First-principles data

Hf2Co3Al (space group R-3m)
functional: r2SCAN
remark: without LO-TO splitting
highest Γ-point phonon frequency: 448 cm^-1